First-principles data

SrSn2F6 (C2/c)
functional: DFT-r2SCAN
mean electron effective mass: 1.10 electron masses

Ca3AlP3 (P21/c)
functional: DFT-r2SCAN
elastic constant (C44): 31.8 GPa
elastic constant (C55): 32.5 GPa
elastic constant (C66): 32.0 GPa
elastic constant (C15): -15.5 GPa
elastic constant (C25): 2.2 GPa
elastic constant (C35): -2.0 GPa

beta-Ba$_3$Y(BO$_3$)$_3$
functional: DFT-r2SCAN
bulk over shear modulus: 2.03
longitudinal sound speed: 5.10 km/s
transverse sound speed: 2.78 km/s
mean sound speed: 3.11 km/s
Debye temperature: 380 K
minimum lattice thermal conductivity: 1.0 W/(m K)

Nb3FeRh2 (P4/mmm)
functional: DFT-PBEsol
lowest optical phonon at the zone centre (negative if imaginary): 80.83 cm⁻¹